First-principles data

tetragonal Fe2 Pd3 Pt3 [P4mm] by PBEsol (remark: another spin order may be lower) => total spin moment per formula unit 8.43 μB
orthorhombic Ag3 Co3 Mo2 [Amm2] by PBEsol => total magnetic moment 0.19 μB per formula unit
hexagonal Fe1 In2 Y6 [P-62m] by r²SCAN => net magnetic moment 1.27 μB per formula unit
tetragonal Ge1 In2 Te1 [I-42d] by r²SCAN+rVV10 => magnetic moment 0.00 μB/formula unit
cubic F6 Fe1 Tl3 [Fm-3m] by r²SCAN+U => net magnetic moment 0.00 μB/formula unit
tetragonal Ag1 Ga1 Te4 Zn2 [I-42m] by r²SCAN+rVV10 => total magnetic moment per formula unit 0.00 μB
KNa3FeO5 [P-1] by r²SCAN+U => total spin moment per formula unit 0.00 μB
monoclinic Br6 Mn1 V2 [C2/m] by r²SCAN+rVV10 (remark: not the ground state) => magnetic moment 11.00 μB/formula unit